ZnMnF4 (space group Cc) by r2SCAN with spin–orbit coupling -> anisotropy constant K 0.095 MJ/m³, anisotropy energy E_ani 0.041 meV per magnetic atom
La2MnAuN (space group P4/mmm) by r2SCAN with spin–orbit coupling -> anisotropy constant K 0.035 MJ/m³, anisotropy energy E_ani 0.023 meV per magnetic atom
Co2ZnGa (space group I4/mmm) by r2SCAN with spin–orbit coupling -> anisotropy constant K 2.75 MJ/m³, anisotropy energy E_ani 0.40 meV per magnetic atom
GaTiSe3 (space group Pnma) by r2SCAN with spin–orbit coupling -> anisotropy constant K 0.046 MJ/m³, anisotropy energy E_ani 0.035 meV per magnetic atom
Sc2MoMn3 (space group C2/m) by r2SCAN with spin–orbit coupling -> anisotropy constant K 1.00 MJ/m³, anisotropy energy E_ani 0.21 meV per magnetic atom
FeZnGe4 (space group I4/mcm) by r2SCAN with spin–orbit coupling -> anisotropy constant K 0.15 MJ/m³, anisotropy energy E_ani 0.085 meV per magnetic atom
NiIrAu (space group P4/nmm) by r2SCAN with spin–orbit coupling -> anisotropy constant K 1.98 MJ/m³, anisotropy energy E_ani 0.52 meV per magnetic atom
CrPO4·H2O (space group C2/c) by r2SCAN with spin–orbit coupling -> anisotropy constant K 0.058 MJ/m³, spin-only saturation magnetization μ₀M_s 0.42 T
CoMn2Te4 (space group C2/m) by r2SCAN with spin–orbit coupling -> anisotropy constant K 4.71 MJ/m³, anisotropy energy E_ani 1.6 meV per magnetic atom, anisotropy field 18 T, magnetic hardness parameter 3.78, theoretical maximum energy product 83 kJ/m³, spin-only saturation magnetization μ₀M_s 0.64 T
V3Mo2Fe (space group P4/mmm) by r2SCAN with spin–orbit coupling -> anisotropy constant K -0.43 MJ/m³
ordered Ni3Ga0.2Al0.8 (space group P4/mmm) by r2SCAN with spin–orbit coupling -> anisotropy constant K 0.0002 MJ/m³, anisotropy energy E_ani 0.00 meV per magnetic atom, spin-only saturation magnetization μ₀M_s 0.24 T
MnFeCo6 (space group Amm2) by r2SCAN with spin–orbit coupling -> anisotropy constant K 0.24 MJ/m³, anisotropy energy E_ani 0.017 meV per magnetic atom, anisotropy field 0.26 T, magnetic hardness parameter 0.24, theoretical maximum energy product 424 kJ/m³, spin-only saturation magnetization μ₀M_s 2.28 T
Mn4GaC2P (space group P-6m2) by r2SCAN with spin–orbit coupling -> anisotropy constant K -1.09 MJ/m³, anisotropy energy E_ani -0.15 meV per magnetic atom
MnGa2S4 (space group C2/c) by r2SCAN with spin–orbit coupling -> anisotropy constant K 0.078 MJ/m³, anisotropy energy E_ani 0.071 meV per magnetic atom
RbMnInCl4 (space group P2_1/m) by r2SCAN with spin–orbit coupling -> anisotropy constant K 0.0060 MJ/m³, anisotropy energy E_ani 0.0078 meV per magnetic atom
Fe(IO3)3 (space group P6_3) by r2SCAN with spin–orbit coupling -> anisotropy constant K -0.12 MJ/m³, anisotropy energy E_ani -0.15 meV per magnetic atom